Calculated properties

crystal & space group & system & functional & remark & result \\
\hline
Ba3Nb2O2(PO4)4 & P-1 & (010) face, outermost layer half a layer of BaO2, subsurface O & r2SCAN meta-GGA & - & surface energy γ 0.6 J/m² \\
Ta3V2W4 & P-3m1 & - & r2SCAN meta-GGA & - & B0 242 GPa \\
NbRh & P2/m & - & r2SCAN meta-GGA & - & R at λ = 450 nm 57 %; R at λ = 550 nm 59 %; R at λ = 633 nm 62 %; R at λ = 650 nm 62 % \\
Na3AlBr6 & Cmc21 & - & r2SCAN+rVV10 & - & effective mass of electrons along the crystallographic c axis 0.37 mₑ; effective mass of electrons along the crystallographic a axis 0.41 mₑ; electron m* (∥ b) 0.43 mₑ \\
CsRbSnTeS2 & C2/m & - & r2SCAN+rVV10 & without LO-TO splitting & ω_max(Γ) 382 cm-1 \\
Na2CuAsS4 & I-4 & - & r2SCAN meta-GGA & - & in-plane (ab) hole effective mass 5.0 mₑ; hole eff. mass (c direction) 2.1 mₑ \\
TaMoAu & Cmmm & - & vdW-DF-cx & - & DOS within ~0.4 eV of EF 0.670 states/eV per atom \\
AsCl3 & R-3 & at 3 GPa & B1WC & - & calculated band gap 4.5 eV \\
SrLa2YSe4 & P2/m & - & r2SCAN+rVV10 & - & interband part of Im ε(ω) at a photon energy of 0.5 eV 26; interband part of Im ε(ω) at a photon energy of 0.75 eV 5.9; interband part of Im ε(ω) at a photon energy of 1 eV 2.3; interband part of Im ε(ω) at a photon energy of 1.25 eV 1.7; interband part of Im ε(ω) at a photon energy of 1.5 eV 1.8; interband part of Im ε(ω) at a photon energy of 2 eV 2.8 \\
BaPdBi & P63/mmc & - & r2SCAN+rVV10 & - & modulus of elasticity in shear 18.0 GPa; modulus of elasticity in tension 48.4 GPa; negative ratio of transverse to axial strain 0.34; mass per unit volume 8.05 g/cm³; bulk modulus −V(∂P/∂V) 47.6 GPa; universal elastic anisotropy (AU) 0.71 \\
In0.5Ga0.5As0.9375P0.0625–InP heterointerface (substrate: InP(001)) & - & - & HSE06 + spin-orbit coupling & - & conduction-band edge of InP above that of In0.5Ga0.5As0.9375P0.0625 0.263 eV; valence-band edge of In0.5Ga0.5As0.9375P0.0625 above that of InP 0.424 eV; calculated Eg(In0.5Ga0.5As0.9375P0.0625) 0.698 eV; calculated Eg(InP) 1.384 eV \\
ScPtSi3 & P2/m & - & r2SCAN meta-GGA & - & Fermi-level DOS projected onto Sc 3d orbitals (per eV per Sc atom) 0.53; Fermi-level DOS projected onto Pt 5d orbitals (per eV per Pt atom) 0.10; Fermi-level DOS projected onto Si 3p orbitals (per eV per Si atom) 0.13 \\